Calculated properties

Na2Ga2GeO6 (space group #12), Ga-site Si (Si_Ga), in the growth limit that most favours this defect by r2SCAN with HSE06 band edges (remark: further charges may be stable) -> formation energy with Fermi level at valence band top (charge +1) -2.06 eV, formation energy with Fermi level at valence band top (charge -1) 8.53 eV
ZnSnAsP (space group #24), missing As atom (v_As), in the growth limit that most favours this defect by r2SCAN with HSE06 band edges (remark: further charges may be stable) -> formation energy with Fermi level at valence band top (charge 0) 1.23 eV, formation energy with Fermi level at valence band top (charge -1) 1.91 eV
Ba2P2Se6 (space group #14), missing Se atom (v_Se), 4e site, x = 0.33, y = 0.52, z = 0.26, in the growth limit that most favours the defect by r2SCAN+rVV10 with HSE06 band edges -> formation energy with Fermi level at valence band top (charge +2) 0.13 eV, formation energy with Fermi level at valence band top (charge +1) 0.19 eV, formation energy with Fermi level at valence band top (charge 0) 0.58 eV
BaSrO2 (space group R-3m), Cl on O's site, in the growth that favours it most by r2SCAN with HSE06 band edges (remark: further charges may be stable) -> formation energy with Fermi level at valence band top (charge +1) -2.21 eV
BiCuOSe (space group #129), Cu-site Mg (Mg_Cu), in the growth limit that most favours this defect by r2SCAN with HSE06 band edges -> formation energy with Fermi level at valence band top (charge +1) 1.41 eV, formation energy with Fermi level at valence band top (charge 0) 2.54 eV
antifluorite Mg2C, Mg-site Zn (Zn_Mg), in the growth limit that most favours this defect by r2SCAN with HSE06 band edges -> formation energy with Fermi level at valence band top (charge 0) 0.79 eV
Ba3SnTeS4 (space group #63), Sn-site Al (Al_Sn), in the growth limit that most favours this defect by r2SCAN+rVV10 with HSE06 band edges (remark: further charges may be stable) -> formation energy with Fermi level at valence band top (charge +1) 0.74 eV, formation energy with Fermi level at valence band top (charge 0) 0.44 eV, formation energy with Fermi level at valence band top (charge -1) 0.96 eV
Bi2TeO6 (space group #14), missing Bi atom (v_Bi), chemical potential limit: equilibrium with host decomposition phases by r2SCAN with HSE06 band edges -> formation energy with Fermi level at valence band top (charge +2) 0.91 eV, formation energy with Fermi level at valence band top (charge +1) 1.52 eV, formation energy with Fermi level at valence band top (charge 0) 2.92 eV, formation energy with Fermi level at valence band top (charge -2) 6.30 eV, formation energy with Fermi level at valence band top (charge -3) 8.35 eV
MgS2O7 (space group #2), interstitial H (H_i), in the growth limit that most favours this defect by r2SCAN with HSE06 band edges -> formation energy with Fermi level at valence band top (charge +1) -1.72 eV, formation energy with Fermi level at valence band top (charge -1) 4.98 eV
Y2(CN2)3 (space group C2/m), Si on N's site, site 4i at 0.31 0 0.67, in equilibrium with the phases into which the crystal would decompose by r2SCAN with HSE06 band edges (remark: further charges may be stable) -> formation energy with Fermi level at valence band top (charge +3) 1.89 eV, formation energy with Fermi level at valence band top (charge +2) 3.51 eV, formation energy with Fermi level at valence band top (charge +1) 5.33 eV, formation energy with Fermi level at valence band top (charge 0) 7.61 eV, formation energy with Fermi level at valence band top (charge -1) 9.56 eV
2H-MoS2 (space group #194), Mo-site Ni (Ni_Mo), in the growth limit that most favours this defect by r2SCAN+rVV10 with HSE06 band edges -> formation energy with Fermi level at valence band top (charge -4) 8.26 eV
HfS2 (space group #227), S-site F (F_S), in the growth limit that most favours this defect by r2SCAN with HSE06 band edges -> formation energy with Fermi level at valence band top (charge +1) -0.96 eV, formation energy with Fermi level at valence band top (charge 0) 0.47 eV
LuBiO3 (space group #62), Bi-site Sn (Sn_Bi), in the growth limit that most favours this defect by r2SCAN with HSE06 band edges -> formation energy with Fermi level at valence band top (charge 0) 1.91 eV, formation energy with Fermi level at valence band top (charge -1) 3.63 eV
rhombohedral CuSbS3 (space group R-3), Tb-for-Cu substitution, at the chemical potential limit most favorable to the defect by r2SCAN+rVV10 with HSE06 band edges (remark: further charges may be stable) -> formation energy with Fermi level at valence band top (charge +2) -0.27 eV, formation energy with Fermi level at valence band top (charge +1) 0.56 eV, formation energy with Fermi level at valence band top (charge 0) 1.42 eV
β-Ga2O3 (space group #12), interstitial Li (Li_i), in the growth limit that most favours this defect by r2SCAN with HSE06 band edges -> formation energy with Fermi level at valence band top (charge +1) -1.48 eV, formation energy with Fermi level at valence band top (charge 0) 2.67 eV
diopside (CaMgSi2O6) (space group C2/c), N on O's site, site 8f at 0.15 0.02 0.0, in the growth that favours it most by r2SCAN with HSE06 band edges -> formation energy with Fermi level at valence band top (charge +2) 0.38 eV, formation energy with Fermi level at valence band top (charge +1) 1.17 eV, formation energy with Fermi level at valence band top (charge 0) 2.23 eV, formation energy with Fermi level at valence band top (charge -1) 4.45 eV
tetragonal SrMoO4, O-site N (N_O), in the growth limit that most favours this defect by r2SCAN with HSE06 band edges (remark: further charges may be stable) -> formation energy with Fermi level at valence band top (charge +3) -2.17 eV, formation energy with Fermi level at valence band top (charge +2) -0.79 eV, formation energy with Fermi level at valence band top (charge +1) 0.92 eV, formation energy with Fermi level at valence band top (charge 0) 2.63 eV, formation energy with Fermi level at valence band top (charge -1) 5.09 eV
Ti2Ni2GaSb (space group #122), missing Ga atom (v_Ga), in the growth limit that most favours this defect by r2SCAN with HSE06 band edges (remark: further charges may be stable) -> formation energy with Fermi level at valence band top (charge +3) 2.50 eV, formation energy with Fermi level at valence band top (charge +2) 2.69 eV, formation energy with Fermi level at valence band top (charge +1) 2.99 eV, formation energy with Fermi level at valence band top (charge 0) 3.40 eV, formation energy with Fermi level at valence band top (charge -1) 4.12 eV
Ba(AsF6)2 (space group #1), missing F atom (v_F), 1a position (0.89, 0.35, 0.21), optimal growth conditions for forming this defect by r2SCAN+rVV10 with HSE06 band edges -> formation energy with Fermi level at valence band top (charge +1) -2.65 eV, formation energy with Fermi level at valence band top (charge 0) 1.57 eV, formation energy with Fermi level at valence band top (charge -1) 6.60 eV
CdInSbTe (space group R3m), Te on Sb's site, in the growth that favours it most by r2SCAN+rVV10 with HSE06 band edges -> formation energy with Fermi level at valence band top (charge +1) -0.32 eV, formation energy with Fermi level at valence band top (charge 0) 0.49 eV
BiSnBS4 (space group #4), missing Bi atom (v_Bi), in the growth limit that most favours this defect by r2SCAN+rVV10 with HSE06 band edges (remark: further charges may be stable) -> formation energy with Fermi level at valence band top (charge +1) 1.29 eV, formation energy with Fermi level at valence band top (charge -1) 2.60 eV, formation energy with Fermi level at valence band top (charge -3) 4.46 eV
2H-WS2 (space group #194), W-site Y (Y_W), in the growth limit that most favours this defect by r2SCAN+rVV10 with HSE06 band edges (remark: further charges may be stable) -> formation energy with Fermi level at valence band top (charge +1) 4.68 eV, formation energy with Fermi level at valence band top (charge 0) 3.96 eV, formation energy with Fermi level at valence band top (charge -1) 4.08 eV
Ba2BN2F (space group #62), Ba-site K (K_Ba), growth environment most conducive to this defect, lattice site 4c (0.18, 0.25, 0.51) by r2SCAN with HSE06 band edges (remark: further charges may be stable) -> formation energy with Fermi level at valence band top (charge 0) 1.88 eV, formation energy with Fermi level at valence band top (charge -1) 2.62 eV
SrLaSbTe (space group #160), Sr-site Y (Y_Sr), in the growth limit that most favours this defect by r2SCAN+rVV10 with HSE06 band edges -> formation energy with Fermi level at valence band top (charge +1) -0.67 eV, formation energy with Fermi level at valence band top (charge 0) 0.22 eV